monoclinic Bi2MnMgS4Cl2 (C2/m); GGA-PBEsol (remark: not the ground state); speed of sound (shear waves, polycrystal) 2.183 km s⁻¹; Debye temperature from elastic wave velocities 258.5 K